Crystal	Space group	Functional	Remark	Energy of formation [eV per atom]
YPt2In	No. 38	r2SCAN meta-GGA	-	-1.02
Li4DyAl8	I4/mmm	r2SCAN meta-GGA	-	-0.20
CsBiCuCl6	No. 5	r2SCAN+U+rVV10	-	-1.26
Ca4Ir2TiPtN4	No. 69	PET-OMat-S (machine-learned potential)	-	-0.79
TcClF3	Cmm2	r2SCAN+rVV10	-	-2.03
Ta3W4Ti	No. 25	r2SCAN+rVV10	doubtful: it includes the strain energy of another functional's geometry	0.08
Hf2AgIn	No. 123	r2SCAN meta-GGA	-	-0.09
V3SnC2	No. 194	r2SCAN meta-GGA	-	-0.44
Na6HgTe4	No. 44	r2SCAN+rVV10	-	-0.90
PbCd4Te5	No. 160	SevenNet-l3i5+D3(BJ) (machine-learned potential)	-	-0.31
Zr2Ta2NbFe	C2/m	r2SCAN meta-GGA	-	-0.02
BaPt2CuZn4	No. 166	r2SCAN meta-GGA	-	-0.43
In5S5Br	No. 31	r2SCAN+rVV10	-	-0.76
barium tetragermanate	No. 150	r2SCAN meta-GGA	-	-2.10
Pd9Si2	No. 62	DFT (PBEsol)	-	-0.48
BiGaSe3	No. 160	HSE06+D3(BJ)	-	-0.45
NbInSn	Cmcm	DFT (PBEsol)	-	-0.04
PbGe5SiC	Pmm2	DFT-LDA	doubtful: it includes the strain energy of another functional's geometry	0.38
RaYb2CoO5	No. 71	r2SCAN+U	-	-2.85
LaCu3Cr4O12	Im-3	r2SCAN+U	-	-1.97
Nb5Se2	I4/mmm	mBEEF	doubtful: it includes the strain energy of another functional's geometry	-0.42
Ta6Mo5Pd	No. 71	r2SCAN meta-GGA	-	-0.22
TiAu2	P6/mmm	LAK	doubtful: it includes the strain energy of another functional's geometry	-0.15
TaV3Ga2C2	No. 156	r2SCAN+SOC	-	-0.59
C8H8Cu3Na2O16	P-1	r2SCAN+rVV10	-	-1.03
Y2RhIrZn	Imm2	r2SCAN meta-GGA	-	-0.83
Zr2RhGe	P21/m	r2SCAN meta-GGA	-	-0.86
infinite-layer CaCuO2	-	r2SCAN+U	-	-2.05
Nd3CoGaSe7	No. 173	r2SCAN meta-GGA	-	-1.57
BaLaCuS2Se	No. 63	r2SCAN meta-GGA	-	-1.95
Cd2Be3S2Te3	No. 160	PET-OMAD-S+D3(BJ) (machine-learned potential)	-	-0.38
YWO4	No. 65	r2SCAN+U	-	-2.91